Computed values

Q: What does r2SCAN+U give for V4O5(PO4)2 [P1]?
A: The largest site-resolved magnetic moment is 0.82 μ_B, the magnetisation μ0M is 0.23 T and the energy change from FM to the most stable non-FM ordering is 2 meV per magnetic atom.

Task: estimate the DFT-r2SCAN result for CaCo7Si3 (calcium cobalt silicide) [P4/nmm] (remark: the magnetic order is undecided).
Answer: largest site-resolved magnetic moment 1.91 μ_B, magnetisation μ0M 0.74 T, unsigned degree of spin polarisation at EF 1 % and energy change from FM to the most stable non-FM ordering 0.0 meV per magnetic atom